{"compound": "TiPd7", "space_group": "P-6m2", "method": "r2SCAN+rVV10", "remark": "doubtful: it includes the strain energy of another functional's geometry", "formation energy from the elements [eV atom⁻¹]": -0.34}